Computed values

[HSE06 + spin-orbit coupling] Cl3CsLi2 (Pbcn), hole transport: Seebeck coefficient at 300 K (doping 1e+18 per cm³) = 674 μV/K, Seebeck coefficient at 300 K (doping 1e+19 per cm³) = 476 μV/K, Seebeck coefficient at 300 K (doping 1e+20 per cm³) = 280 μV/K, Seebeck coefficient at 300 K (doping 1e+21 per cm³) = 109 μV/K
[r2SCAN + spin-orbit coupling] O9Pb3Ti2Zr (Cm), electron carriers: Seebeck coefficient at 300 K (doping 1e+18 per cm³) = -619 μV/K, Seebeck coefficient at 300 K (doping 1e+19 per cm³) = -421 μV/K, Seebeck coefficient at 300 K (doping 1e+20 per cm³) = -223 μV/K, Seebeck coefficient at 300 K (doping 1e+21 per cm³) = -53 μV/K
[HSE06 + spin-orbit coupling] AgBaBiTe3 (P21/m), hole transport: Seebeck coefficient at 300 K (doping 1e+18 per cm³) = 566 μV/K, Seebeck coefficient at 300 K (doping 1e+19 per cm³) = 368 μV/K, Seebeck coefficient at 300 K (doping 1e+20 per cm³) = 176 μV/K
[r2SCAN + spin-orbit coupling] AsCuO3 (R-3), hole transport (remark: The undoped crystal's own electrons and holes change the coefficient by 10 μV/K or more up to 10²¹ per cm³ at 300 K, up to 10²¹ at 600 K and up to 10²¹ at 900 K, and the second set's often at heavier doping and lower temperature too. Those values, of which some even have their sign reversed, hang on the overlap, and on giving electrons and holes the same relaxation time. r2SCAN can close a real gap. HSE06 gives these bands a gap of 0.80 eV; The holes are so heavy that they may hop rather than move in bands, which the calculation assumes): Seebeck coefficient at 300 K (doping 1e+18 per cm³) = -46 μV/K, Seebeck coefficient at 300 K (doping 1e+19 per cm³) = -45 μV/K, Seebeck coefficient at 300 K (doping 1e+20 per cm³) = -40 μV/K, Seebeck coefficient at 300 K (doping 1e+21 per cm³) = 25 μV/K